First-principles data

Within r²SCAN, Pd4LaBa5 [#12] is found to have an absorptive part of the interband relative permittivity at 0.5 eV of 42, an absorptive part of the interband relative permittivity at 0.75 eV of 29, an absorptive part of the interband relative permittivity at 1 eV of 19, an absorptive part of the interband relative permittivity at 1.25 eV of 14, an absorptive part of the interband relative permittivity at 1.5 eV of 13 and an absorptive part of the interband relative permittivity at 2 eV of 11.
Within r²SCAN, Au2PtSr8N [#10] is found to have a Sr 4d contribution to N(EF) in states per eV per Sr atom of 0.45, a Pt 5d contribution to N(EF) in states per eV per Pt atom of 0.038, an Au 5d contribution to N(EF) in states per eV per Au atom of 0.021 and a N 2p contribution to N(EF) in states per eV per N atom of 0.20.
SrAsH [#11] (under biaxial strain of -1.6% in the (010) plane) was studied in PBEsol, where its lowest Γ-point phonon frequency excluding acoustic modes (imaginary reported as negative) equals 60.96 cm⁻¹.
GaRh2BaAs [#107] ((100) in-plane biaxial strain of +1%, no out-of-plane cell relaxation) was studied in HSE06, where its theoretical band gap equals 0.00 eV.
NbHfSc [#129] was studied in r²SCAN, where its electric field gradient Vzz at Hf equals 0.95 ×10²¹ V/m², its Hf quadrupolar asymmetry parameter ηQ equals 0.00, its Hf quadrupolar coupling magnitude equals 77.4 MHz, its highest NQR transition frequency for Hf equals 16.6 MHz and its electric field gradient Vzz at Nb equals 4.80 ×10²¹ V/m².
Within HSE06, SrSmCuTe3 [Cmcm] (remark: 4f levels left out) is found to have a theoretical Eg^dir of 1.44 eV, a theoretical Eg (with SOC) of 0.92 eV and a theoretical direct gap Eg,dir with spin-orbit coupling included of 1.27 eV.
Within r²SCAN, Ti2GeN [#194] is found to have a bulk modulus B0 of 180 GPa.
Within PBEsol, a bromine atom occupying a selenium lattice site in ZrAg3KSe4 [#215] (1 of 16 replaced) (remark: doubtful) is found to have a ΔE_sub of 0.88 eV.